FeMoO4 (P21/c) by r2SCAN+U -> distance to the next valence band of its spin 0.00 eV
AgCrF4 (Pmna) by r2SCAN+U -> energy above hull 31 meV/atom, density 4.96 g/cm³
Sr6CeO8 (Fm-3m, No. 225) by r2SCAN meta-GGA -> volume 18.1 Å³/atom
Mg4Bi2AsPO12 (Amm2, No. 38), under 1.5 GPa pressure by r2SCAN meta-GGA -> change in volume -1.595 %